{"compound": "Nb3 Ti2 Zn3", "space_group": "Pmmm", "method": "r2SCAN", "total magnetic moment per atom [μB/atom]": 0.00}
{"compound": "Se7 Te1 Zn8", "space_group": "F4̄3m", "method": "r2SCAN", "remark": "signs depend on the cell's orientation", "electronic EO coefficient r41^el [pm/V]": 2.40}
{"compound": "O11 Sb2 Ti4", "space_group": "C2/m", "method": "AM05", "remark": "doubtful: it includes the strain energy of another functional's geometry", "enthalpy of formation [eV/atom]": -2.55}
{"compound": "Li3Ga(BO3)2", "space_group": "P-1", "method": "r2SCAN", "bulk modulus divided by modulus of rigidity": 1.80, "longitudinal acoustic velocity [km s⁻¹]": 6.54, "transverse elastic wave velocity vt [km s⁻¹]": 3.69, "average sound velocity [km s⁻¹]": 4.11, "Debye temp. [K]": 574, "κ_min [W m⁻¹ K⁻¹]": 1.7}
{"compound": "Co1 Fe1 Li2 O4", "space_group": "P2/m", "method": "r2SCAN+U", "bulk modulus [GPa]": 137}
{"compound": "CaAgSi2", "space_group": "Pnma", "method": "r2SCAN", "ωp [eV]": 3.45, "RMS Fermi velocity [×10⁵ m/s]": 5.67, "resistivity–mean free path product (ρλ) [×10⁻¹⁶ Ω m²]": 25.1, "minimum plasma frequency [eV]": 2.44, "maximum plasma frequency [eV]": 4.32, "ρ × λ (best axis) [×10⁻¹⁶ Ω m²]": 17.0}
{"compound": "tetragonal zirconia", "system": "uniaxially strained by -1% along [001]", "method": "HSE12", "theoretical band gap [eV]": 6.15, "experiment": "unstrained ZrO2 (tetragonal, P42/nmc): band gap 5.8 eV"}
{"compound": "Ca3MoO6", "space_group": "R3", "method": "HSE06+BSE", "binding energy of the lowest zero-momentum exciton [eV]": 1.677, "lowest dipole-allowed exciton energy [eV]": 3.125}
{"compound": "F-43m SiGe(110) on Cmcm Gd3NbO7(100)", "method": "r2SCAN+rVV10 with HSE06 band edges", "remark": "4f levels left out", "valence band offset (SiGe relative to Gd₃NbO₇) [eV]": 3.74, "conduction band offset (SiGe relative to Gd₃NbO₇) [eV]": 0.490}
{"compound": "Ba4PtCu3", "space_group": "Pmm2", "method": "r2SCAN", "elastic constant C11 [GPa]": 45.1, "elastic constant C12 [GPa]": 11.9, "elastic constant C13 [GPa]": 16.9, "elastic constant C22 [GPa]": 46.4, "elastic constant C23 [GPa]": 15.2, "elastic constant C33 [GPa]": 17.5}
{"compound": "Cl4 Cs1 Rb2 Tl1", "space_group": "P2/m", "method": "HSE06", "theoretical band gap [eV]": 5.12}
{"compound": "silver dithionate (AgSO₃)", "space_group": "P2₁/c", "method": "r2SCAN", "volume [Å³ per atom]": 15.2}